First-principles data

At the hybrid DFT (HSE06) level, C4H14MnN8O6 (P-1) shows a computed minimum direct band gap of 2.18 eV.
At the hybrid DFT (HSE06) level, ZnCuPtSr (R3m) (uniaxially strained by +2.4% along [1-100]) shows a DOS near EF (about ±0.2 eV) of 0.353 states/eV per atom, an average electron speed at the Fermi level of 7.142 10⁵ m/s, a strain energy Es of 3.184 meV atom⁻¹ and an axial stress under uniaxial loading (tensile positive) of 1.905 GPa.
According to r²SCAN+rVV10, TiC (100)/ThP (100) has an ideal work of separation of 1.55 J m-2, a minimum atom–atom distance between film and substrate of 2.64 Å and a Φ(TiC) − Φ(ThP) of 1.73 eV.
According to AM05, indium orthotantalate (InTaO4) (Cmmm) ((001) plane strained biaxially by +4.5%) has a strain energy Es of 44.17 meV atom⁻¹ and an average in-plane normal stress (+ tensile, − compressive) of 12.05 GPa.
At the r²SCAN+rVV10 level, C12H12N2O2 (P21/c) shows a C11 of 26.2 GPa, a C12 of 12.5 GPa, a C13 of 7.7 GPa, a C22 of 15.4 GPa, a C23 of 10.2 GPa and a C33 of 38.6 GPa.
At the rVV10 level, Al2Se5 (C2/m) shows a lowest Γ-point phonon frequency excluding acoustic modes (imaginary reported as negative) of 18.42 cm^-1.
At the DFT (r2SCAN) level, AlCuTeS (I212121) shows a density of 4.60 g/cc, a decomposition energy ΔEd (compound minus competing phases) of 71 meV atom⁻¹ and an E_coh of 3.80 eV atom⁻¹.
At the r²SCAN+rVV10 level, Rb3At2Br (Immm) shows an energy above the convex hull of 15 meV atom⁻¹, a density of 4.36 g/cc and an E_form (SOC) of -1.580 eV atom⁻¹.
At the hybrid DFT (HSE06) level, Mg on In's site in Cu2InAlTe4 (I-4) shows an ε(0/−1) − Ev of 0.05 eV and an Ec − ε(0/−1) of 1.50 eV.
According to DFT-PBEsol, Ti5Rh4Al (P4/mmm) has a lowest Γ-point phonon frequency excluding acoustic modes (imaginary reported as negative) of 60.53 cm^-1.
At the r²SCAN+U+rVV10 shifted to the HSE06 gap level, CoAl2Cl8 (C2/c) shows a threshold energy for direct absorption of 1 per micrometer of 4.52 eV, a computed absorption edge offset above Eg of 0.21 eV, a threshold energy for direct absorption of 10 per micrometer of 5.32 eV, a 589 nm absorption coefficient due to k-conserving transitions of 0.00 per μm and a theoretical maximum power conversion efficiency of a 0.5 μm thick solar cell from direct absorption of 0.0 %.
According to DFT (r2SCAN), AuLaO2 (P63/mmc) has an E_f of -2.4 eV atom⁻¹.